Within PBEsol, LuSi₂NbO₈ in I4̄, #82 is found to have a B_0 of 230 GPa.
Ba₃Pd₂Ag in R3̄c, #167 was studied in r2SCAN, where its interband contribution to ε_2 at 0.5 eV equals 17, its interband contribution to ε_2 at 0.75 eV equals 18, its interband contribution to ε_2 at 1 eV equals 21, its interband contribution to ε_2 at 1.25 eV equals 13, its interband contribution to ε_2 at 1.5 eV equals 13 and its interband contribution to ε_2 at 2 eV equals 7.7.
LaHBr₂ in P6₃/mmc, #194 was studied in r²SCAN+rVV10, where its density ρ equals 4.91 g/cm³, its signed distance to the hull of all other phases (positive above) equals -43 meV/atom and its atomization energy per atom equals 4.22 eV per atom.
Within r2SCAN, CoGa₂Se₄ in I4̄, #82 is found to have a largest sphere-integrated spin magnetisation of 2.36 Bohr magnetons.
A missing Al atom in K₃AlP₂ in P1̄, #2 (Wyckoff site 2i, x = 0.35, y = 0.22, z = 0.57) was studied in r²SCAN+rVV10 with HSE06 band edges (remark: further charges may be stable), where its ZPL energy for electron capture by the 0 charge state equals 0.82 eV and its Franck–Condon shift for electron capture at charge 0 equals 1.19 eV.
TiMnGa4 in P4/mmm was studied in r2SCAN, where its nearest-neighbour Mn–Ga distance equals 2.54 Å and its nearest-neighbour Ti–Ga distance equals 2.61 Å.
Within r2SCAN, LaIrSn₅ in P4/mmm, #123 is found to have a reflectivity (450 nm) of 61 %, a reflectivity (550 nm) of 62 %, a reflectivity (633 nm) of 59 % and a reflectivity (650 nm) of 60 %.
Rh₈Au in I4/mmm, #139 (under biaxial strain of -1% in the (001) plane) was studied in r2SCAN, where its out-of-plane strain normal to (001) equals 0.983 %.
LaCu₂BiS₄ in P2/m, #10 was studied in PBEsol, where its ΔH_f equals -0.7 eV per atom.
Sr3PbNiO6 in R-3c (at 600 K) was studied in r²SCAN+U, where its intragrain lattice thermal conductivity along a for a grain size of 100 nm equals 1.7 W/mK, its phonon thermal conductivity in the b direction inside one 100 nm grain equals 1.7 W/mK and its c-axis lattice thermal conductivity of a single 100 nm grain equals 2.5 W/mK.
Within r2SCAN, Ru₅Si₃ in Pbam, #55 is found to have an interband contribution to ε_2 at 0.5 eV of 87, an interband contribution to ε_2 at 0.75 eV of 49, an interband contribution to ε_2 at 1 eV of 38, an interband contribution to ε_2 at 1.25 eV of 33, an interband contribution to ε_2 at 1.5 eV of 30 and an interband contribution to ε_2 at 2 eV of 25.
Tl₃MnIn₃Br₈ in R3̄m, #166 was studied in r²SCAN+U+rVV10, where its energy above the ground-state hull equals 72 meV/atom, its density ρ equals 4.98 g/cm³ and its SOC-corrected formation energy equals -0.827 eV per atom.